DFT results

## cubic AsB, vacancy–hydrogen defect pair ($\mathrm{V_{B}}$–$\mathrm{H_{i}}$)
DFT-r2SCAN results
pairing energy ($\mathrm{V_{B}}^{×}$ + $\mathrm{H_{i}}^{×}$ -> ($\mathrm{V_{B}}$-$\mathrm{H_{i}}$)$^{×}$, positive = bound): 2.49 eV
pairing energy ($\mathrm{V_{B}}$′ + $\mathrm{H_{i}}^{×}$ -> ($\mathrm{V_{B}}$-$\mathrm{H_{i}}$)′, positive = bound): 2.59 eV
pairing energy ($\mathrm{V_{B}}$′ + $\mathrm{H_{i}}$′ -> ($\mathrm{V_{B}}$-$\mathrm{H_{i}}$)′′, positive = bound): 2.48 eV

## ZnAuF$_5$ (zinc gold fluoride) (space group P$\bar{1}$)
DFT-r2SCAN results
V$_{zz}$(Zn): -7.90 ×10²¹ V/m²
quadrupole asymmetry parameter for zinc: 0.21
magnitude of the Zn quadrupole coupling constant: 23.3 MHz
maximum zinc nuclear quadrupole resonance (NQR) frequency: 6.93 MHz

## PuSn3 (space group Pm-3m)
DFT-r2SCAN results
calculated band gap including spin-orbit coupling: 0.00 eV

## CuMnPdO$_4$ (copper manganese palladium oxide) (space group Imma)
r2SCAN+U results
valence-band separation E$_{v1}$ − E$_{v2}$ within the VBM spin channel: 0.01 eV

## Ti$_6$GaAs$_2$ (titanium gallium arsenide) (space group P$\bar{6}$2m)
DFT-r2SCAN results
electronic DOS at the Fermi energy: 0.35 per eV per atom

## C32H36Cl2N4O4Ru (space group P-1), 99Ru Mössbauer spectrum
r2SCAN+rVV10 results
Ru isomer shift δ (vs. Ru metal): -0.56 mm/s
ruthenium nuclear quadrupole coupling e²Qq: 1.33 mm/s
V$_{zz}$(Ru): 17.1 ×10²¹ V/m²
quadrupole asymmetry parameter for ruthenium: 0.55

## α-GeTe (space group R3m)
HSEsol results
calculated E$_g$^dir: 0.89 eV
crystal density: 6.27 g/cm^3
energy relative to competing phases: 18 meV per atom
experimental value: density = 6.17 g/cm³ (single crystal, 298 K)

## Sr2LaTaN4 (space group Pmn21)
DFT-r2SCAN results
Kurtz–Perry effective second-harmonic generation coefficient d$_{KP}$: 9.02 pm/V
maximum SHG coefficient d for parallel pump and harmonic polarizations: 19.2 pm/V
Miller's ratio: 0.112 pm/V

## BaSr$_2$Zn$_2$ intermetallic (space group P4/mbm)
DFT-r2SCAN results
Ba 5p orbital occupancy per atom: 6.0
E$_F$-referenced center of mass of the occupied Ba 5p partial DOS: -14.23 eV
Zn 3d orbital occupancy per atom: 10
E$_F$-referenced center of mass of the occupied Zn 3d partial DOS: -7.22 eV

## Cs$_{13}$Nb$_2$In$_6$As$_{10}$ (cesium niobium indium arsenide) (space group P$\bar{1}$)
r2SCAN+rVV10 results
E$_{hull}$: 14 meV per atom
cohesive energy: 2.90 eV per atom
crystal density: 4.83 g/cm^3
experimental value: density = 4.874 g/cm³ (triclinic, calculated from X-ray cell)

## O$_2$PbS$_2$SrZn$_2$ (space group P3m1), -2.4% uniaxial strain along [11-20]
DD-r2SCANH results
strong-absorption onset (α = 10 μm⁻¹): 4.402 eV
589 nm reflectivity: 16.01 %
index of refraction at 589 nm: 2.334
extinction coefficient at 589 nm: 0.000
index of refraction at 193 nm: 2.599
extinction coefficient at 193 nm: 0.983

## As$_4$CdIn$_4$S (space group R3m), nitrogen-on-sulfur substitution
DFT-HSE06 results
ε(0/1−) − E$_v$: 0.04 eV
E$_c$ − ε(0/1−): 0.44 eV

## Zr$_2$PdGe$_2$ (zirconium palladium germanide) (space group P4/mbm)
DFT-r2SCAN results
unscreened Drude ħω_p: 2.51 eV
smallest principal Drude plasma energy ħω_p: 2.46 eV
first (lowest) plasmon energy: 17.28 eV
percentage of solar radiation absorbed by an opaque slab: 49 %
luminous transmittance of a 10 nm thick film: 27 %
hyperbolic bandwidth: 0.00 eV

## Al$_3$CoCu$_2$HfZr$_2$ (space group Amm2)
DFT-r2SCAN results
average imaginary part of the interband relative permittivity (800–2500 nm): 34

## Ba$_2$C$_4$LaN$_8$Na (space group P422)
PBEsol, at the ground state's structure results
estimated depth of the Ce³⁺ 5d level below the conduction band edge: 0.13 eV

## Y$_3$NiAl$_3$Si$_2$ (yttrium nickel aluminum silicide) (space group P$\bar{6}$2m)
DFT-r2SCAN results
V$_{zz}$(Y): -1.71 ×10²¹ V/m²
quadrupole asymmetry parameter for yttrium: 0.45
V$_{zz}$(Ni): 2.41 ×10²¹ V/m²
quadrupole asymmetry parameter for nickel: 0.00
magnitude of the Ni quadrupole coupling constant: 9.44 MHz
maximum nickel nuclear quadrupole resonance (NQR) frequency: 4.72 MHz

## MgCu$_2$TiS$_4$ (magnesium copper titanium sulfide) (space group I$\bar{4}$)
DFT-r2SCAN results
Hill shear modulus: 21.51 GPa
Young's modulus (Voigt–Reuss–Hill average): 59.03 GPa
C$_{11}$: 96.81 GPa
C$_{12}$: 64.78 GPa
C$_{13}$: 68.51 GPa
C$_{33}$: 97.05 GPa

## SrPu$_4$O$_{12}$ (strontium plutonium oxide) (space group C2/m)
DFT-r2SCAN results
n-type DOS effective mass: 6.9 m_e
N$_c$ at 300 K: 4.5e+20 cm^-3
E(next same-spin CB) − E(lowest CB): 0.13 eV
effective mass of holes: 4.1 m_e
hole DOS effective mass: 5.4 m_e
effective density of states in the valence band at 300 K: 3.1e+20 cm^-3

## TaRe$_{24}$Al$_4$ intermetallic (space group I$\bar{4}$3m), (110) surface plane
DFT-r2SCAN results
surface formation energy: 3.1 J m-2

## CrCuTe$_4$ (chromium copper telluride) (space group P2/m), +3% biaxial strain in the (100) plane
DFT-HSE06 results
average volume per atom: 28 Å³/atom

## ScNbPt2Sn2 (space group Pmn21)
DFT-r2SCAN results
Kurtz–Perry effective second-harmonic generation coefficient d$_{KP}$: 21.7 pm/V
maximum SHG coefficient d for parallel pump and harmonic polarizations: 27.8 pm/V
Miller's ratio: 0.005 pm/V

## BaLi$_2$Ga intermetallic (space group R$\bar{3}$m), on the lattice of BaCu2Ga
DFT-PBEsol results
DOS within ~0.2 eV of E$_F$: 0.629 states/eV per atom
mean Fermi speed: 4.315 10⁵ m/s

## CuTcCl6 (space group C2/m)
r2SCAN+rVV10 results
E$_{form}$: -0.9 eV per atom

## Na$_2$S$_4$O$_6$·2H$_2$O (space group C2)
DFT-r2SCAN results
remark: without LO-TO splitting
highest optical phonon frequency at Γ: 3729 1/cm